First-principles data

- UTlO3Cl (P21/m): r²SCAN unit cell volume 249.8 Å³, number of formula units Z 2, volume per atom 20.82 Å³
- Al4AgNi2Co (P4/mmm): r²SCAN unit cell volume 101.4 Å³, number of atoms in the cell 8, volume per atom 12.68 Å³
- Ru3NbTa (Cmcm): GGA-PBEsol unit cell volume (20 atoms) 306.5 Å³
- Ag3Te2 (P-421m): GGA-PBEsol unit cell volume (10 atoms) 249.9 Å³